r2SCAN+rVV10 gives RbAgPu2Te4 (Cmcm) a Pu 5f-band center vs. VBM (occupied states) of -0.91 eV, a Te 5s electron count per atom (filled states) of 1.6, a Te 5s-band center vs. VBM (occupied states) of -10.70 eV, a Te 5p electron count per atom (filled states) of 4.5 and a Te 5p-band center vs. VBM (occupied states) of -2.18 eV.

r2SCAN+rVV10 predicts that HgGa₂Br₆ (No. 15) has a Br 4p-band center vs. VBM (occupied states) of -3.96 eV.

r2SCAN+rVV10 predicts that Ba₃GeSe₅ (No. 62) has a Se 4p-band center vs. VBM (occupied states) of -1.87 eV.

r2SCAN+rVV10 predicts that Pb₂I₃Br (No. 186) has a Br 4p-band center vs. VBM (occupied states) of -2.06 eV.

r2SCAN+rVV10 predicts that Zr3TeCl7 (P3m1) has a Cl 3p-band center vs. VBM (occupied states) of -4.69 eV.

r2SCAN+rVV10 gives KPaCl₆ (No. 12) a Cl 3p-band center vs. VBM (occupied states) of -1.33 eV.

r2SCAN+rVV10 predicts that Rb2SnTe5 (I4/mcm) has a Te 5s-band center vs. VBM (occupied states) of -10.60 eV, a Te 5p electron count per atom (filled states) of 4.4 and a Te 5p-band center vs. VBM (occupied states) of -2.04 eV.

r2SCAN+rVV10 predicts that Rb₆PbBr₈ (No. 148) has a Br 4p-band center vs. VBM (occupied states) of -0.95 eV.

r2SCAN+rVV10 predicts that BaAsS₂ (No. 5) has a S 3p-band center vs. VBM (occupied states) of -2.27 eV.

r2SCAN+rVV10 predicts that K2LiLuBi2 (Ibam) has a Bi 6s-band center vs. VBM (occupied states) of -9.90 eV, a Bi 6p electron count per atom (filled states) of 4.3 and a Bi 6p-band center vs. VBM (occupied states) of -1.28 eV.

r2SCAN+rVV10 predicts that Cs₂TeBr₄Cl₂ (No. 139) has a Br 4p-band center vs. VBM (occupied states) of -1.72 eV, a Cl 3p electron count per atom (filled states) of 5.5 and a Cl 3p-band center vs. VBM (occupied states) of -2.24 eV.

r2SCAN+rVV10 gives Ge₄Se₃S (No. 2) a S 3p-band center vs. VBM (occupied states) of -3.57 eV.